| compound | symmetry | method | result |
|---|---|---|---|
| Rb₂Li₄Gd₄S₉ | C2/m, monoclinic | r2SCAN meta-GGA | electron DOS mass mde 1.6 m₀; effective density of states in the conduction band at 300 K 4.9e+19 cm⁻³; energy of the next same-spin conduction band above the lowest conduction band 0.50 eV; hole mass 1.6 m₀; valence-band density-of-states effective mass 2.8 m₀; hole effective density of states (Nv) at 300 K 1.2e+20 cm⁻³ |
| C₈H₁₂ClN₃O₃S | P2₁, monoclinic | r2SCAN+rVV10 | electron DOS mass mde 9.7 m₀; effective density of states in the conduction band at 300 K 7.6e+20 cm⁻³; energy offset of the second conduction band from the first 0.00 eV; hole mass 5.8 m₀; valence-band density-of-states effective mass 6.8 m₀; hole effective density of states (Nv) at 300 K 4.4e+20 cm⁻³ |
| C₁₂H₁₂N₂O₃ | P-1, triclinic | r2SCAN+rVV10 | electron DOS mass mde 12 m₀; effective density of states in the conduction band at 300 K 1.1e+21 cm⁻³; energy offset of the second conduction band from the first 0.08 eV; hole mass 10 m₀; valence-band density-of-states effective mass 8.5 m₀; hole effective density of states (Nv) at 300 K 6.3e+20 cm⁻³ |
| Y(CH3ON)2(HCO2)3 | C2 | r2SCAN meta-GGA | electron DOS mass mde 11 m₀; effective density of states in the conduction band at 300 K 8.7e+20 cm⁻³; energy offset of the second conduction band from the first 0.05 eV; hole mass 5.1 m₀; valence-band density-of-states effective mass 5.2 m₀; hole effective density of states (Nv) at 300 K 3e+20 cm⁻³ |
| RbAgPuTe3 | Cmcm | r2SCAN+rVV10 | electron DOS mass mde 11 m₀; effective density of states in the conduction band at 300 K 9.1e+20 cm⁻³; energy of the next same-spin conduction band above the lowest conduction band 0.00 eV; hole mass 1.8 m₀; valence-band density-of-states effective mass 4.0 m₀; hole effective density of states (Nv) at 300 K 2e+20 cm⁻³ |
| Ba₂ZnSe₂F₂ | P-4m2, tetragonal | r2SCAN meta-GGA | electron DOS mass mde 0.36 m₀; effective density of states in the conduction band at 300 K 5.4e+18 cm⁻³; energy offset of the second conduction band from the first 0.68 eV; hole mass 1.5 m₀; valence-band density-of-states effective mass 4.6 m₀; hole effective density of states (Nv) at 300 K 2.5e+20 cm⁻³ |
| TlCoZrSe3 | P21/m | r2SCAN+rVV10 | electron DOS mass mde 1.2 m₀; effective density of states in the conduction band at 300 K 3.3e+19 cm⁻³; energy of the next same-spin conduction band above the lowest conduction band 0.01 eV; hole mass 3.0 m₀; valence-band density-of-states effective mass 5.4 m₀; hole effective density of states (Nv) at 300 K 3.2e+20 cm⁻³ |
| MnSb₄O₆Cl₂ | P2₁2₁2₁, orthorhombic | r2SCAN+U | electron DOS mass mde 1.5 m₀; effective density of states in the conduction band at 300 K 4.6e+19 cm⁻³; energy of the next same-spin conduction band above the lowest conduction band 0.00 eV; energy of the opposite-spin conduction band minimum above the CBM 0.01 eV; hole mass 19 m₀; valence-band density-of-states effective mass 5.6 m₀ |
| Cd₃TeO₆ | P2₁/c, monoclinic | r2SCAN meta-GGA | electron DOS mass mde 0.21 m₀; effective density of states in the conduction band at 300 K 2.5e+18 cm⁻³; energy offset of the second conduction band from the first 3.10 eV; hole mass 3.2 m₀; valence-band density-of-states effective mass 6.4 m₀; hole effective density of states (Nv) at 300 K 4e+20 cm⁻³ |
| BaAcAlS₄ | P2₁/m, monoclinic | r2SCAN+rVV10 | electron DOS mass mde 0.73 m₀; effective density of states in the conduction band at 300 K 1.6e+19 cm⁻³; energy offset of the second conduction band from the first 1.17 eV; hole mass 0.71 m₀; valence-band density-of-states effective mass 1.8 m₀; hole effective density of states (Nv) at 300 K 6e+19 cm⁻³ |
| TmInSnBr₆ | P312, trigonal | r2SCAN+rVV10 | electron DOS mass mde 2.0 m₀; effective density of states in the conduction band at 300 K 7.1e+19 cm⁻³; energy offset of the second conduction band from the first 0.09 eV; hole mass 1.3 m₀; valence-band density-of-states effective mass 1.6 m₀; hole effective density of states (Nv) at 300 K 5.1e+19 cm⁻³ |
| Tl₂CeSb₂S₆ | C2/m, monoclinic | r2SCAN+rVV10 | electron DOS mass mde 33 m₀; effective density of states in the conduction band at 300 K 4.7e+21 cm⁻³; energy offset of the second conduction band from the first 0.09 eV; hole mass 1.1 m₀; valence-band density-of-states effective mass 3.4 m₀; hole effective density of states (Nv) at 300 K 1.6e+20 cm⁻³ |
| T′-Pr₂CuO₄ | - | r2SCAN meta-GGA | electron DOS mass mde 2.4 m₀; effective density of states in the conduction band at 300 K 9.1e+19 cm⁻³; energy of the next same-spin conduction band above the lowest conduction band 4.55 eV; hole mass 0.53 m₀; valence-band density-of-states effective mass 2.6 m₀; hole effective density of states (Nv) at 300 K 1.1e+20 cm⁻³ |
| C₇H₇IO₂ | P2₁, monoclinic | r2SCAN+rVV10 | electron DOS mass mde 14 m₀; effective density of states in the conduction band at 300 K 1.3e+21 cm⁻³; energy offset of the second conduction band from the first 0.00 eV; hole mass 3.8 m₀; valence-band density-of-states effective mass 6.0 m₀; hole effective density of states (Nv) at 300 K 3.7e+20 cm⁻³ |
| C₁₀H₁₃BrN₂O₄ | P2₁, monoclinic | r2SCAN+rVV10 | electron DOS mass mde 7.8 m₀; effective density of states in the conduction band at 300 K 5.5e+20 cm⁻³; energy offset of the second conduction band from the first 0.00 eV; hole mass 6.2 m₀; valence-band density-of-states effective mass 5.0 m₀; hole effective density of states (Nv) at 300 K 2.8e+20 cm⁻³ |
| ZnTiF₆·6H₂O | R-3, rhombohedral | r2SCAN+rVV10 | electron DOS mass mde 36 m₀; effective density of states in the conduction band at 300 K 5.3e+21 cm⁻³; energy offset of the second conduction band from the first 0.01 eV; hole mass 9.3 m₀; valence-band density-of-states effective mass 17 m₀; hole effective density of states (Nv) at 300 K 1.7e+21 cm⁻³ |
| MgZrWO6 | P42nm | r2SCAN meta-GGA | electron DOS mass mde 5.5 m₀; effective density of states in the conduction band at 300 K 3.2e+20 cm⁻³; energy offset of the second conduction band from the first 0.24 eV; hole mass 2.1 m₀; valence-band density-of-states effective mass 2.1 m₀; hole effective density of states (Nv) at 300 K 7.5e+19 cm⁻³ |
| NaAgCoBr₄ | I-4, tetragonal | r2SCAN+U+rVV10 | electron DOS mass mde 14 m₀; effective density of states in the conduction band at 300 K 1.3e+21 cm⁻³; energy of the next same-spin conduction band above the lowest conduction band 0.00 eV; energy of the opposite-spin conduction band minimum above the CBM 0.64 eV; hole mass 3.3 m₀; valence-band density-of-states effective mass 1.8 m₀ |
| NaYTe₄O₁₀ | P4₂/nbc, tetragonal | r2SCAN meta-GGA | electron DOS mass mde 0.75 m₀; effective density of states in the conduction band at 300 K 1.6e+19 cm⁻³; energy offset of the second conduction band from the first 0.33 eV; hole mass 8.5 m₀; valence-band density-of-states effective mass 9.0 m₀; hole effective density of states (Nv) at 300 K 6.8e+20 cm⁻³ |
| Ba₅AlRu₂O₁₁ | Pnma, orthorhombic | r2SCAN meta-GGA | electron DOS mass mde 16 m₀; effective density of states in the conduction band at 300 K 1.6e+21 cm⁻³; energy of the next same-spin conduction band above the lowest conduction band 0.00 eV; valence-band density-of-states effective mass 16 m₀; hole effective density of states (Nv) at 300 K 1.6e+21 cm⁻³; splitting between the top valence band and the next same-spin band 0.00 eV |
| LaWO₄Br | C2/m, monoclinic | r2SCAN meta-GGA | electron DOS mass mde 1.7 m₀; effective density of states in the conduction band at 300 K 5.6e+19 cm⁻³; energy offset of the second conduction band from the first 0.13 eV; hole mass 1.3 m₀; valence-band density-of-states effective mass 8.9 m₀; hole effective density of states (Nv) at 300 K 6.7e+20 cm⁻³ |
| CsCO₂F | P2₁/m, monoclinic | r2SCAN meta-GGA | electron DOS mass mde 0.60 m₀; effective density of states in the conduction band at 300 K 1.2e+19 cm⁻³; energy offset of the second conduction band from the first 1.03 eV; hole mass 25 m₀; valence-band density-of-states effective mass 19 m₀; hole effective density of states (Nv) at 300 K 2.1e+21 cm⁻³ |
| SrUBr₆ | C2/c, monoclinic | r2SCAN+rVV10 | electron DOS mass mde 16 m₀; effective density of states in the conduction band at 300 K 1.6e+21 cm⁻³; energy of the next same-spin conduction band above the lowest conduction band 0.00 eV; energy of the opposite-spin conduction band minimum above the CBM 0.95 eV; valence-band density-of-states effective mass 18 m₀; hole effective density of states (Nv) at 300 K 1.9e+21 cm⁻³ |
| C14H12MnN6O6 | P21/c | r2SCAN+rVV10 | electron DOS mass mde 6.5 m₀; effective density of states in the conduction band at 300 K 4.1e+20 cm⁻³; energy of the next same-spin conduction band above the lowest conduction band 0.00 eV; energy of the opposite-spin conduction band minimum above the CBM 0.02 eV; valence-band density-of-states effective mass 14 m₀; hole effective density of states (Nv) at 300 K 1.3e+21 cm⁻³ |